compound  space group  method  result
Zr3Zn  Cmcm  optB88-vdW  conventional cell volume 331.9 Å³; number of formula units Z 4
In3AsSb2  P3m1  PET-OMAD-S+D3(BJ) (machine-learned potential)  conventional cell volume 375.6 Å³; number of atoms in the cell 12
Ir7Al3  C2/m  DFT-PBEsol  conventional cell volume (Z = 2) 276.7 Å³
NiB  Cmcm  DFT-PBE  conventional cell volume 64.72 Å³; number of formula units Z 4; volume per atom 8.090 Å³
CrVO4-type gallium orthophosphate  -  DFT (r2SCAN)  conventional cell volume (24 atoms) 247.2 Å³
anti-Ruddlesden-Popper Bi2Ba4O  -  DFT (r2SCAN)  conventional cell volume 526.1 Å³; number of formula units Z 2; volume per atom 37.58 Å³
HfSiCSn  R3m  rVV10  conventional cell volume (hexagonal axes) 214.4 Å³; number of formula units Z 3; volume per atom 17.87 Å³
cubic perovskite BaNbO3  Pm-3m  DFT-PBE  conventional cell volume 69.98 Å³; number of formula units Z 1
Bi3InSeTe5  Cm  DFT-PBEsol  conventional cell volume 651.2 Å³; number of formula units Z 2
cadmium sulphide (CdS)  Cmc2_1  Stillinger-Weber (force field)  conventional cell volume 198.7 Å³; number of atoms in the cell 8
Be2CuF6  C2/c  r2SCAN+U  conventional cell volume (36 atoms) 396.0 Å³; volume per atom 11.00 Å³
germanium diselenide (GeSe2)  P6_222  DFT (r2SCAN)  conventional cell volume (Z = 3) 312.3 Å³